r2SCAN+U gives BaLa2Cr2TiO9 in Cmmm a magnetic moment of 0.00 μB per atom. r2SCAN+U gives BiWO$_{2}$ in R-3m a magnetic moment of 0.00 μB per atom.